| Crystal | Symmetry | Method | Total magnetic moment per formula unit [μB] |
|---|---|---|---|
| monoclinic CrSbS$_{2}$ | C2/m | DFT-LDA | 0.00 |